Simulation summary

* VCoMg₁₄O₁₆ (space group P4/mmm, No. 123): r²SCAN+U hole mass (along c) 30 m_e
* TcMnCl₆ (space group C2, No. 5): r²SCAN+U+rVV10 hole mass (along b) 11 m_e, hole mass (along a) 12 m_e
* NpPaMg₂O₈ (space group Cmmm, No. 65): r²SCAN hole mass (along a) 0.52 m_e, hole mass (along c) 6.8 m_e
* FeF₄ (space group P2₁2₁2₁, No. 19): r²SCAN+U hole mass (along c) 1.0 m_e, hole mass (along b) 2.1 m_e, hole mass (along a) 2.6 m_e
* Nb₄O₅ (space group P4₂/nmc, No. 137): r²SCAN hole mass (in the ab plane) 1.8 m_e, hole mass (along c) 3.1 m_e
* CsTlCeBr6 (space group P-31c): r²SCAN+rVV10 hole mass (in the ab plane) 13 m_e, hole mass (along c) 26 m_e
* C7H8O (space group P21): r²SCAN+rVV10 hole mass (along b) 0.96 m_e, hole mass (at 2° from a) 14 m_e
* K3Mg2NpS6 (space group C2/m): r²SCAN hole mass (along b) 8.6 m_e, hole mass (at 8° from [10−1]) 10 m_e, hole mass (at 16° from [101]) 28 m_e
* Sb₂O₁₃Se₄ (space group Pc, No. 7): r²SCAN hole mass (along c) 1.2 m_e
* MgNaK₂Br₅ (space group Cmc2₁, No. 36): r²SCAN+rVV10 hole mass (along c) 6.2 m_e, hole mass (along b) 12 m_e, hole mass (along a) 20 m_e
* PuLiOTe (space group P4/nmm, No. 129): r²SCAN hole mass (in the ab plane) 5.4 m_e, hole mass (along c) 7.8 m_e
* C₂H₅N₅ (space group P3₁, No. 144): r²SCAN+rVV10 hole mass (in the ab plane) 10 m_e, hole mass (along c) 8.4 m_e
* C10H17N3O4 (space group P21): r²SCAN+rVV10 hole mass (along b) 8.9 m_e, hole mass (along a) 12 m_e
* Ag2ZnSiTe4 (space group I-4): r²SCAN+rVV10 hole mass (in the ab plane) 0.57 m_e, hole mass (along c) 0.36 m_e
* CuPr₂BaO₅ (space group P4/mbm, No. 127): r²SCAN hole mass (in the ab plane) 17 m_e, hole mass (along c) 2.9 m_e
* Tc₂Br₃F₃ (space group P2/c, No. 13): r²SCAN+rVV10 hole mass (at 10° from the normal to the bc plane) 8.8 m_e, hole mass (along b) 12 m_e, hole mass (at 10° from c) 28 m_e